We ran r2SCAN+SOC on orthorhombic Co3 Pt1 Sn2 U4 (Amm2, No. 38) (remark: doubtful; another spin order may be lower) and found that its total spin moment is 2.28 μB per formula unit.
We ran r2SCAN on Na2Fe3O4N (P21) and found that its total spin moment is 0.00 μB per formula unit.
When trigonal Be2 Li4 P2 S1 (P-3m1, No. 164) is calculated with HSE06+D3, the total spin moment is 0.00 μB per formula unit.
We ran PBEsol+SOC on monoclinic Co1 Cu11 (C2/m, No. 12) (remark: another spin order may be lower) and found that its total spin moment is 1.32 μB per formula unit.
We ran r2SCAN+U on ZnFeSi2O6 (C2/c) and found that its total spin moment is 0.00 μB per formula unit.
We ran r2SCAN on cubic Au1 H3 Ti3 (Pm-3n, No. 223) and found that its total spin moment is 0.00 μB per formula unit.
When trigonal Ga4 Sb3 Se4 (P312, No. 149) is calculated with optB86b-vdW, the total spin moment is 0.00 μB per formula unit.
We ran r2SCAN on monoclinic Li3 Mn1 Ni2 O6 (C2/m, No. 12) and found that its total spin moment is 0.00 μB per formula unit.